DFT results

AgAlTe2(110)/tetragonal GeO2(100) | r2SCAN+rVV10 | work of separation W_sep 0.59 J/m² | minimum distance across the interface d_min 1.82 Å | interfacial dipole -0.89 eV
Fe3Si(110)/hexagonal Si3N4(10-10) | r2SCAN+rVV10 (remark: this method failed a lab check: work of separation) | work of separation W_sep 2.75 J/m²
MgI2(0001)/V2O5(001) | r2SCAN+rVV10 | work of separation W_sep 0.165 J/m² | minimum distance across the interface d_min 3.22 Å | interfacial dipole -0.763 eV
BaSiO3(001)/monoclinic ZrO2(110) | r2SCAN+rVV10 | work of separation W_sep 1.26 J/m² | minimum distance across the interface d_min 2.19 Å | interfacial dipole -1.68 eV
Ru(0001)/Sn-terminated Zr2SnC(0001) | r2SCAN+rVV10 | work of separation W_sep 3.71 J/m² | work of adhesion (lesser of the work of separation and twice the metal surface energy) 3.71 J/m² | equilibrium wetting angle θ_eq 82 degrees | vertical distance across the interface 2.30 Å
MgAl2C2(10-11)/BaCu2Se2(100) | r2SCAN+rVV10 | work of separation W_sep 1.78 J/m² | minimum distance across the interface d_min 1.96 Å | interfacial dipole -1.15 eV
Au(100)/CuScO2(10-10) | r2SCAN+rVV10 (remark: this method failed a lab check: work of separation) | work of separation W_sep 0.96 J/m²
Ba2OTe(001)/Ca2GeO4(100) | r2SCAN+rVV10 | work of separation W_sep 0.71 J/m² | minimum distance across the interface d_min 2.76 Å | interfacial dipole 1.37 eV
YZn(110)/NbAu2(10-11) | r2SCAN+rVV10 | work of separation W_sep 3.24 J/m² | minimum distance across the interface d_min 2.53 Å | contact potential V_c -1.19 eV
tetragonal ZrO2(101)/Ba2PbO4(112) | r2SCAN+rVV10 | work of separation W_sep 1.59 J/m² | minimum distance across the interface d_min 2.03 Å | interfacial dipole 1.52 eV
CaNb2O4(010)/FeAs2(010) | r2SCAN+rVV10 | work of separation W_sep 1.17 J/m² | minimum distance across the interface d_min 3.08 Å | interfacial dipole -2.65 eV
HfTe2(0001)/ZrSi2(001) | r2SCAN+rVV10 | work of separation W_sep 0.645 J/m² | minimum distance across the interface d_min 2.98 Å | contact potential V_c 0.388 eV